First-principles data

Task: estimate the r2SCAN+rVV10 result for Ca2Ge2Bi (space group P4/mbm).
Answer: convex hull distance ΔE_hull 50 meV per atom, E_coh per atom 3.69 eV atom⁻¹, density of states at the Fermi energy 0.20 per eV per atom, bare electronic specific heat coefficient γ 2.35 mJ/(mol K²), D_calc 5.68 g cm⁻³ and formation energy per atom including spin-orbit coupling -0.660 eV atom⁻¹

Q: What does PBEsol+DMFT give for Al2NiSi (aluminum nickel silicide) (space group P63/mmc)?
A: The Sommerfeld coefficient γ is 4.292 mJ/(mol K²).